We ran r²SCAN on hexagonal CuHfSn (space group No. 186) (+2% uniaxial strain along [1-100]) and found that its cell volume per atom is 18 Å³ per atom.